First-principles data

sursassite Mn<sub>2</sub>Al<sub>3</sub>Si<sub>3</sub>O<sub>11</sub>(OH)<sub>3</sub> by LAK => bulk modulus 145 GPa
La3GeN [P4/mbm] by r2SCAN+rVV10 => calculated band-gap energy 0.00 eV
Cd1 Te1 by r2SCAN+rVV10 => calculated density 5.75 g/cc, signed distance to the hull of all other phases (positive above) -287 meV atom⁻¹, cohesive energy per atom 2.43 eV per atom [observed: density 5.85 g/cm³ (300 K), cohesive energy 99 kcal/mol]
Ba1 La1 Si2 Zn2 [No. 164] by DFT-r2SCAN => net spin moment 0.00 μB per atom
Au1 Ba1 S1 Te2 Y1 [No. 63] by DFT-r2SCAN => band gap E<sub>g</sub> neglecting spin-orbit coupling (r2SCAN) 0.97 eV
In2Al4P3As3 [P3m1] by PET-OMAD-S (machine-learned potential) (remark: without LO-TO splitting) => highest optical phonon frequency at Γ 443 cm^-1
La1 O6 Y3 [No. 206] by HSE06, of the electrons alone, at long wavelengths => refractive index n 1.901, double refraction 0.000
La2 O5 Ti1 [No. 62], p-type carriers by r2SCAN + spin-orbit coupling => thermopower S with 1e+18 carriers/cm³ at 600 K 767 μV K⁻¹, thermopower S with 1e+19 carriers/cm³ at 600 K 569 μV K⁻¹, thermopower S with 1e+20 carriers/cm³ at 600 K 370 μV K⁻¹, thermopower S with 1e+21 carriers/cm³ at 600 K 171 μV K⁻¹
Au1 Sb1 Se1 [No. 29] by AMSET without the carriers' screening of phonons (r2SCAN's bands fitted to HSE06's, with spin-orbit coupling) => fraction of electron scattering due to polar phonons in the pure crystal at 600 K 92 %, ratio of the maximum n-type power factor along the best axis to the worst-axis power factor at the same carrier concentration (AMSET, 600 K) 1.7, AMSET power factor at 600 K and optimal electron doping along the most favourable axis 48.1 μW/(cm K²), σ (AMSET, n<sub>e</sub> = 10¹⁹ cm⁻³, T = 600 K) 307 S/cm, electron drift mobility μ computed using AMSET at a carrier density of 10¹⁹ cm⁻³ and 600 K 192 cm2/V·s
quartz-type GeO<sub>2</sub>, P substitutional on Ge paired with a missing O atom by DFT-HSE06 (remark: P_Ge–v_O(0) is lower with its parts further apart) => binding energy of the complex for P<sub>Ge</sub> (q = +1) + v<sub>O</sub> (q = 0) + e⁻ → (P<sub>Ge</sub>–v<sub>O</sub>) (q = 0) (energy released on pairing) -0.27 eV
L21 NbCo<sub>2</sub>Al, biaxially strained by +1.6% in the (001) plane, cell otherwise fixed by MACE-MPA-0 (machine-learned potential) => lowest Γ-point phonon frequency excluding acoustic modes (imaginary reported as negative) 134.3 cm^-1
Ag1 Ge1 Y1 [No. 186] by MACE-MPA-0 (machine-learned potential) => formation energy -0.64 eV per atom